PBEsol, quasi-harmonic to first order predicts that monoclinic BaPbAu4S4 in C2 has a direction-averaged linear CTE at 300 K from PBEsol of 13.3 ppm/°C, a mean linear CTE (300–1000 K, PBEsol) of 13.6 ppm/°C and a GGA-PBEsol mean Grüneisen coefficient at 300 K of 0.68.
PBEsol, quasi-harmonic to first order gives orthorhombic Ga3Si5P2 in Pmma a direction-averaged linear CTE at 300 K from PBEsol of 3.5 ppm/°C, a mean linear CTE (300–1000 K, PBEsol) of 4.4 ppm/°C, a GGA-PBEsol mean Grüneisen coefficient at 300 K of 0.49 and a PBEsol temperature derivative of pressure at constant volume at 300 K of 0.85 MPa/K.